Computed values

Q: What does r2SCAN give for Ti5TaSn2 [I4/mmm, #139]?
A: The 3d-projected electron count per Ti site in the occupied bands is 2.9, the occupied Ti 3d band center relative to the Fermi level is -1.26 eV, the 5d-projected electron count per Ta site in the occupied bands is 4.2, the occupied Ta 5d band center relative to the Fermi level is -1.36 eV, the 5s-projected electron count per Sn site in the occupied bands is 1.4 and the occupied Sn 5s band center relative to the Fermi level is -8.08 eV.

Q: What does r2SCAN give for Mg4Pd15Sn [P4/mmm, #123]?
A: The 4d-projected electron count per Pd site in the occupied bands is 9.4, the occupied Pd 4d band center relative to the Fermi level is -2.57 eV, the 5s-projected electron count per Sn site in the occupied bands is 1.4, the occupied Sn 5s band center relative to the Fermi level is -7.49 eV, the 5p-projected electron count per Sn site in the occupied bands is 2.4 and the occupied Sn 5p band center relative to the Fermi level is -4.24 eV.

Task: estimate the r²SCAN+rVV10 result for Cs2VAs2 [Ibam, #72].
Answer: 5p-projected electron count per Cs site in the occupied bands 5.9, normalized first moment of the occupied Cs 5p projected density of states about the VBM -9.49 eV, 3d-projected electron count per V site in the occupied bands 3.8, normalized first moment of the occupied V 3d projected density of states about the VBM -1.49 eV, 4s-projected electron count per As site in the occupied bands 1.7 and normalized first moment of the occupied As 4s projected density of states about the VBM -9.97 eV

Q: What does r²SCAN+rVV10 give for C15H10KNO5 [P2_1, #4]?
A: The 3p-projected electron count per K site in the occupied bands is 6.0, the normalized first moment of the occupied K 3p projected density of states about the VBM is -11.27 eV, the 2p-projected electron count per C site in the occupied bands is 2.6, the normalized first moment of the occupied C 2p projected density of states about the VBM is -5.08 eV, the 2p-projected electron count per O site in the occupied bands is 4.7 and the normalized first moment of the occupied O 2p projected density of states about the VBM is -2.94 eV.

Q: What does r2SCAN give for Ni7AlAs2 [I4/mmm, #139]?
A: The 4p-projected electron count per As site in the occupied bands is 3.9 and the occupied As 4p band center relative to the Fermi level is -5.22 eV.

Task: estimate the r2SCAN result for La3Ag2Ga7 [R-3m, #166].
Answer: 5d-projected electron count per La site in the occupied bands 2.3, occupied La 5d band center relative to the Fermi level -2.21 eV, 4f-projected electron count per La site in the occupied bands 0.2, occupied La 4f band center relative to the Fermi level -1.55 eV, 4d-projected electron count per Ag site in the occupied bands 9.7 and occupied Ag 4d band center relative to the Fermi level -5.48 eV

Task: estimate the r²SCAN+rVV10 result for C8H18O4S4 [C2/c, #15].
Answer: 3p-projected electron count per S site in the occupied bands 2.9 and normalized first moment of the occupied S 3p projected density of states about the VBM -3.55 eV

Task: estimate the r2SCAN result for LaPd2Ga4 [Pnma, #62].
Answer: 5d-projected electron count per La site in the occupied bands 2.1, occupied La 5d band center relative to the Fermi level -2.39 eV, 4f-projected electron count per La site in the occupied bands 0.2, occupied La 4f band center relative to the Fermi level -1.66 eV, 4d-projected electron count per Pd site in the occupied bands 9.2 and occupied Pd 4d band center relative to the Fermi level -3.71 eV